[GGA-PBEsol] MgZnO2 (Pna2_1, orthorhombic): cell volume V = 189.7 Å³, number of formula units Z = 4, volume per atom = 11.86 Å³
[PET-OMAD-S (machine-learned potential)] Ba3As2O8 (R-3m): volume of the unit cell (hexagonal axes) = 613.6 Å³, number of formula units Z = 3
[MACE-MPA-0 (machine-learned potential)] Cr2S3 (R-3c, rhombohedral): cell volume (hexagonal axes, 30 atoms) = 516.5 Å³
[r²SCAN] BaSrIr2O6 (P3m1, trigonal): conventional cell volume (10 atoms) = 145.4 Å³
[HSE] CoP3 skutterudite: cell volume V = 449.0 Å³, number of formula units Z = 8, volume per atom = 14.03 Å³
[r2SCAN+rVV10] MgAl2Se4 (Pm, monoclinic): volume of the conventional unit cell = 176.3 Å³, number of atoms in the cell = 7
[PET-MAD-S 1.6 (machine-learned potential)] NaAlSi (P4/nmm, tetragonal): conventional cell volume = 123.6 Å³, number of atoms in the cell = 6
[r²SCAN] Zr6Cu16Al7 (Fm-3m, cubic): volume of the conventional unit cell = 1672 Å³, number of formula units Z = 4
[r²SCAN] Pr2InGe2 (P4/mbm, tetragonal): conventional cell volume (10 atoms) = 254.0 Å³, volume per atom = 25.40 Å³
[MACE-MPA-0 (machine-learned potential)] CdSc2S4 (Aem2, orthorhombic): cell volume (Z = 4) = 769.9 Å³, volume per atom = 27.50 Å³
[HSE] MgHgZn2Te2Se2 (C2, monoclinic): conventional cell volume = 454.3 Å³, number of formula units Z = 2, volume per atom = 28.39 Å³
[GGA-PBEsol] In2AlGaTe4 (I-42m): cell volume = 471.6 Å³, number of atoms in the cell = 16, volume per atom = 29.48 Å³
[GGA-PBEsol] CsK3H4 (I4/mmm): conventional cell volume = 393.8 Å³, number of formula units Z = 2
[r²SCAN] MgYNi2Si2 (P-3m1, trigonal): unit cell volume = 93.57 Å³, number of formula units Z = 1
[GGA-PBE] In2O (Pn-3m, cubic): unit cell volume (6 atoms) = 140.8 Å³
[GGA-PBEsol] Y2ScBiO6 (R3, rhombohedral): conventional cell volume (hexagonal axes, Z = 3) = 421.8 Å³
[r2SCAN+U] Ac2AlTiO6 (Cmmm, orthorhombic): unit-cell volume (Z = 2) = 245.8 Å³
[HISS+SOC] Mo2SiGe3 (Amm2, orthorhombic): unit cell volume (12 atoms) = 170.6 Å³, volume per atom = 14.21 Å³
[r2SCAN+rVV10] Ge2WO7 (Immm): unit cell volume (20 atoms) = 244.8 Å³
[r2SCAN+rVV10] Ba24YTh6PaS56 (Amm2, orthorhombic): unit cell volume = 4926 Å³, number of atoms in the cell = 176
[MACE-MPA-0 (machine-learned potential)] IrPdSi2 (Pmn2_1, orthorhombic): cell volume V (Z = 2) = 117.3 Å³, volume per atom = 14.66 Å³
[PBE+U] Na3MnO3 (P21/c): volume of the conventional unit cell (28 atoms) = 399.6 Å³, volume per atom = 14.27 Å³
[r2SCAN+D4] MgCd3S4 (P-43m, cubic): unit-cell volume = 195.2 Å³, number of formula units Z = 1
[GGA-PBEsol] Au2TlBiCl6 (R-3, rhombohedral): unit cell volume (hexagonal axes, Z = 3) = 915.9 Å³